First-principles data

rhombohedral Sb2Te3 (space group R-3m), aluminum-on-antimony substitution (AlSb), in the growth regime where the defect forms most readily
functional: r2SCAN+rVV10 with HSE06 band edges
remark: further charges may be stable
formation energy with Fermi level at valence band top (charge 0): 0.25 eV

KLiYF5 (space group P21/c), interstitial yttrium (Y_i), in the growth regime where the defect forms most readily
functional: r2SCAN with HSE06 band edges
remark: further charges may be stable
formation energy with Fermi level at valence band top (charge +2): -10.70 eV
formation energy with Fermi level at valence band top (charge +1): -3.83 eV
formation energy with Fermi level at valence band top (charge 0): 4.20 eV

Ba4O3 (space group P-43m), O vacancy, in the growth that favours it most
functional: r2SCAN+rVV10 with HSE06 band edges
remark: further charges may be stable
formation energy with Fermi level at valence band top (charge +2): 0.69 eV
formation energy with Fermi level at valence band top (charge 0): 0.09 eV
formation energy with Fermi level at valence band top (charge -2): 1.30 eV

BiSb3Te6 (space group R-3m), interstitial bismuth (Bi_i), in the growth regime where the defect forms most readily
functional: r2SCAN+rVV10 with HSE06 band edges
remark: further charges may be stable
formation energy with Fermi level at valence band top (charge +3): 1.18 eV

TiSn3O8 (space group Immm), V on Sn's site, site 2b at 0 0.5 0.5, in the growth that favours it most
functional: r2SCAN with HSE06 band edges
formation energy with Fermi level at valence band top (charge +1): -1.62 eV
formation energy with Fermi level at valence band top (charge 0): 0.13 eV
formation energy with Fermi level at valence band top (charge -1): 2.93 eV

beta-Ga2Se3 (space group Cc), Se on Ga's site, site 4a at 0.03 0.25 0.5, in the growth that favours it most
functional: r2SCAN with HSE06 band edges
formation energy with Fermi level at valence band top (charge -3): 5.96 eV

chalcopyrite AgGaTe2, silver-site vacancy (VAg), in the growth regime where the defect forms most readily
functional: r2SCAN+rVV10 with HSE06 band edges
formation energy with Fermi level at valence band top (charge 0): 0.46 eV
formation energy with Fermi level at valence band top (charge -1): 0.49 eV

MgTeO4 (space group P2/c), nitrogen-on-oxygen substitution (NO), Wyckoff position 4g (0.28, 0.4, 0.07), in equilibrium with the host's decomposition products
functional: r2SCAN with HSE06 band edges
remark: further charges may be stable
formation energy with Fermi level at valence band top (charge 0): 4.30 eV
formation energy with Fermi level at valence band top (charge -1): 6.70 eV